Crystal; Space group; Method; Reflectance (450 nm) [%]; Reflectance (550 nm) [%]; Reflectance (633 nm) [%]; Reflectance (650 nm) [%]
trigonal Ba3Pd4Bi2As2; P-3m1; r²SCAN+rVV10; 44; 43; 40; 41